We ran DFT (r2SCAN) on ordered ScHf₁.₅Zr₀.₅Al₃ [Imm2] and found that its cell volume (24 atoms) is 453.5 Å³.
When LuTaB4 [P6/mmm] is calculated with DFT (r2SCAN), the cell volume is 59.58 Å³ and the number of atoms in the cell is 6.
When NiAs-type AlAs [P63/mmc] is calculated with LAK, the cell volume is 73.27 Å³ and the number of atoms in the cell is 4.
We ran r2SCAN+rVV10 on SnPbSeTe [R3m] and found that its cell volume (hexagonal axes, Z = 6) is 727.3 Å³ and its volume per atom is 30.31 Å³.
We ran DFT (r2SCAN) on famatinite (Cu₃SbS₄) and found that its cell volume is 309.9 Å³ and its number of atoms in the cell is 16.
When Li(H₂S)(SH) [C2/m] is calculated with rev-vdW-DF2, the cell volume (Z = 4) is 397.0 Å³ and the volume per atom is 16.54 Å³.
When Sc₈Ag₃AuHg₂Al₂ [Cm] is calculated with hybrid DFT (HSE06), the cell volume is 651.8 Å³, the number of formula units Z is 2 and the volume per atom is 20.37 Å³.
We ran r2SCAN+rVV10 on rhombohedral Sb and found that its cell volume (hexagonal axes, 6 atoms) is 184.0 Å³.